When Ge<sub>3</sub>N<sub>4</sub> (#220) is calculated with r2SCAN shifted to the HSE06 gap, the onset of direct absorption at 10 per μm is 5.22 eV, the direct absorption at 589 nm is 0.00 per μm and the efficiency of an ideal solar cell 0.5 μm thick by direct absorption is 1.3 %.
We ran r2SCAN+rVV10 on amorphous tantalum silicon titanium oxide (Si/(Ta+Si+Ti) = 0.26, Ti/(Ta+Si+Ti) = 0.23) (remark: a learned potential made the glass) and found that its electronic dielectric constant is 3.88 and its static dielectric constant is 14.8.
We ran r²SCAN on Zn13Al3 (Amm2) and found that its elastic constant (C11) is 124 GPa, its elastic constant (C12) is 69.4 GPa, its elastic constant (C13) is 71.2 GPa, its elastic constant (C22) is 82.3 GPa, its elastic constant (C23) is 70.3 GPa and its elastic constant (C33) is 159 GPa.
We ran r2SCAN+rVV10 on amorphous tin gallium hafnium oxide (Ga/(Sn+Ga+Hf) = 0.3, Hf/(Sn+Ga+Hf) = 0.19) (remark: a learned potential made the glass) and found that its density is 6.80 g/cm³.
When CdRuO4 (P2/c) is calculated with r2SCAN shifted to the HSE06 gap, the calculated onset above band gap is 0.13 eV, the onset of direct absorption at 10 per μm is 1.35 eV, the direct absorption at 589 nm is 36 per μm and the efficiency of an ideal solar cell 0.5 μm thick by direct absorption is 29.3 %.
We ran r2SCAN+rVV10 on orthorhombic indium phosphate (010) with a tetragonal magnesium hydride (101) overlayer and found that its work of separation is 1.97 J/m², its shortest distance across is 1.71 Å and its interface dipole is -0.89 eV.
When a vanadium dopant on a tungsten site in Sr<sub>3</sub>W<sub>2</sub>O<sub>9</sub> (#15) (under the most favorable growth conditions for the defect) is calculated with r2SCAN with HSE06 band edges (remark: further charges may be stable), the formation energy with Fermi level in mid gap is 0.83 eV.
When C12H14Cl2O4 (C2/c) is calculated with r2SCAN+rVV10, the energy above hull is 267 meV/atom, the cohesive energy is 4.63 eV/atom and the density is 1.51 g/cm³.
We ran SCAN on Co<sub>7</sub>Sn (#225) and found that its net magnetic moment is 1.4 μB per atom.
When Sr<sub>2</sub>Ag<sub>7</sub>Al<sub>3</sub> (#10) is calculated with r²SCAN, the field gradient Vzz (Sr) is 3.70 ×10²¹ V/m², the field gradient's asymmetry (Sr) is 0.36, the quadrupole coupling size (Sr) is 27.3 MHz and the highest NQR line (Sr) is 4.50 MHz.
When Rb<sub>2</sub>MgMnH<sub>6</sub> (#164) is calculated with r²SCAN, the nearest neighbours (Mn–H) is 1.70 Å, the nearest neighbours (Mg–H) is 1.99 Å and the nearest neighbours (Rb–H) is 2.95 Å.
When Sc<sub>4</sub>CoZn (#216) is calculated with r²SCAN, the net magnetic moment is 0.0 μB per atom.
We ran r²SCAN on LaYNiPt (#38) and found that its states at Fermi level with spin-orbit coupling is 0.69 per eV per atom and its cohesive energy with spin-orbit coupling is 5.20 eV/atom.
We ran r²SCAN on Rb2K2PdO4 (C2/m) and found that its nearest neighbours (Pd–O) is 1.94 Å, its nearest neighbours (K–O) is 2.61 Å and its nearest neighbours (Rb–O) is 2.81 Å.
When NiCu<sub>4</sub> (#87) is calculated with GGA-PBEsol, the formation energy is 0.0 eV per atom.
We ran r2SCAN+SOC on ZrNbMn<sub>2</sub> (#123) and found that its orbital moments (spins along c, Nb) is -0.025 μB and its orbital moments (spins along a, Nb) is -0.026 μB.
When Zr<sub>4</sub>NbTe<sub>4</sub> (#87) is calculated with r²SCAN, the field gradient Vzz (Zr) is -4.46 ×10²¹ V/m², the field gradient's asymmetry (Zr) is 0.07, the quadrupole coupling size (Zr) is 19.0 MHz, the highest NQR line (Zr) is 5.68 MHz, the field gradient Vzz (Nb) is -10.4 ×10²¹ V/m² and the field gradient's asymmetry (Nb) is 0.00.
We ran r2SCAN+U on MgCo<sub>3</sub>O(PO<sub>4</sub>)<sub>3</sub> (#2) and found that its energy above hull is 78 meV/atom and its density is 3.73 g/cm³.
When La5AuGa4Al15 (I4mm) is calculated with r²SCAN, the reflectance (450 nm) is 57 %, the reflectance (550 nm) is 58 %, the reflectance (633 nm) is 62 % and the reflectance (650 nm) is 62 %.
When Ir<sub>3</sub>ZnAl<sub>2</sub> (#123) is calculated with r²SCAN, the field gradient Vzz (Zn) is 0.41 ×10²¹ V/m², the field gradient's asymmetry (Zn) is 0.00, the quadrupole coupling size (Zn) is 1.20 MHz, the highest NQR line (Zn) is 0.359 MHz and the field gradient Vzz (Al) is 0.01 ×10²¹ V/m².
When Y<sub>2</sub>Ni<sub>4</sub>IrGa<sub>3</sub> (#115) is calculated with r²SCAN, the resistivity times mean free path along worst axis is 26.0 ×10⁻¹⁶ Ω m² and the spin polarisation of current is 8 %.
When Cs<sub>2</sub>MgGe<sub>3</sub>Se<sub>8</sub> (#19) (at the r2SCAN+rVV10 geometry) is calculated with B3LYP (remark: it relaxed far from the starting structure), the calculated least direct gap is 2.80 eV. As measured, it has a band gap of 2.04 eV (orthorhombic).
When Pd<sub>4</sub>AgAu<sub>2</sub> (#1) is calculated with r²SCAN, the states at the Fermi level is 0.76 per eV per atom.
When TaZnAl (#129) is calculated with GGA-PBEsol, the lowest optical phonon at the zone centre (negative if imaginary) is 97.21 cm⁻¹, the resistivity from phonons at 300 K (in the basal plane) is 18.07 μΩ cm, the resistivity from phonons at 300 K (along c) is 39.24 μΩ cm, the electron-phonon coupling constant λ is 0.474 and the electrons' mean free path at 300 K is 5.997 nm.
When Nb<sub>3</sub>Cr<sub>8</sub>Al (#156) is calculated with r²SCAN, the density is 7.41 g/cm³.
When Sc<sub>5</sub>HfN<sub>6</sub> (#12) (uniaxial strain ∥ [100]: -0.5%) is calculated with GGA-PBEsol, the volume is 11 Å³ per atom.
When Rh3In2S2 (R-3m) is calculated with PBEsol with the coupling to phonons, the Sommerfeld coefficient γ is 11.80 mJ/(mol K²).
We ran r²SCAN on Zr<sub>2</sub>Fe<sub>2</sub>Ir<sub>2</sub>GaAl (#115) and found that its field gradient Vzz (Fe) is -6.75 ×10²¹ V/m², its field gradient's asymmetry (Fe) is 0.18, its field gradient Vzz (Ga) is 0.87 ×10²¹ V/m², its field gradient's asymmetry (Ga) is 0.00, its quadrupole coupling size (Ga) is 3.60 MHz and its highest NQR line (Ga) is 1.80 MHz.
When ordered SrGa<sub>0.5</sub>Al<sub>3.5</sub> (#115) is calculated with mBEEF, the volume is 22 Å³ per atom.
We ran r2SCAN+U on Ag<sub>4</sub>Ni<sub>2</sub>F<sub>9</sub> (#15) (remark: elastically unstable) and found that its elastic constant (C11) is 100 GPa, its elastic constant (C12) is 75.5 GPa, its elastic constant (C13) is 60.3 GPa, its elastic constant (C22) is 89.3 GPa, its elastic constant (C23) is 51.6 GPa and its elastic constant (C33) is 59.4 GPa.
We ran r²SCAN on monoclinic ZrO2 (P21/c) and found that its nearest neighbours (Zr–O) is 2.05 Å.
We ran r²SCAN on Ba on Hf's site next to Lu on Hf's site in monoclinic HfO2 (P21/c) (remark: the host may rearrange around Ba_Hf–Lu_Hf(-1)) and found that its transition level above valence band (-1/-3) is 1.10 eV.